DFT results

| crystal | space group | case | theory | remark | result |
|---|---|---|---|---|---|
| β-PrZnPO | R-3m | - | r2SCAN | 4f levels left out | convex hull distance ΔE_hull 0.0 meV per atom; crystal density 5.80 g/cc |
| Pd7Co | I4/mmm, #139 | - | r2SCAN with spin–orbit coupling | - | μ_orb of Co (spins ∥ c) 0.092 Bohr magnetons; m_orb(Co) for M ∥ a 0.084 Bohr magnetons |
| VMgCsI6 | C2, #5 | - | r2SCAN+U+rVV10 shifted to the HSE06 gap | - | theoretical energy difference ΔE (absorption onset minus band gap) 0.14 eV; direct-transition absorption onset at α = 10 × 10⁴ cm⁻¹ 3.22 eV; α_dir(589 nm) 3.5 per μm; theoretical maximum power conversion efficiency of a 0.5 μm thick solar cell from direct absorption 20.8 % |
| ScGe2SbSe5 | P3m1, #156 | - | r2SCAN+rVV10 | - | volume 23.9 Å³ per atom |
| ZrTi2Al5 | I4/mmm | - | r2SCAN | - | incompressibility 115 GPa |
| Sc2NaAsS2 | R-3m, #166 | - | r2SCAN+rVV10 | - | theoretical lowest direct bandgap 1.43 eV |
| VScO4 | Cmcm, #63 | fluorine dopant on an oxygen site (F_O), at (0, 0.24, 0.04), Wyckoff 8f, defect E_form minimized over allowed chemical potentials | r2SCAN with HSE06 band edges | further charges may be stable | energy of defect formation with the Fermi level at the gap centre 0.02 eV |
| VHfCa2O6 | C2/m, #12 | - | r2SCAN+U | - | 46 component of the elastic stiffness tensor in Voigt notation -7.3 GPa |
| InZnAgSc | F-43m, #216 | - | r2SCAN | - | density of states at the Fermi energy 0.31 per eV per atom |
| luzonite-type In0.25Ga0.75P | P-43m, #215 | neutral phosphorus vacancy defect (v_P), P-rich chemical potentials | r2SCAN | - | ΔEf 3.30 eV |
| VSiSb | P4/nmm, #129 | molybdenum dopant on a vanadium site (Mo_V), substituted fraction x = 1/8 | PBEsol | - | D(E) averaged from about 0.4 eV below to about 0.4 eV above EF 0.309 states/eV per atom |
| (100)-oriented half-Heusler PtMgSb surface | - | - | r2SCAN | - | surface energy 1.13 J/m² |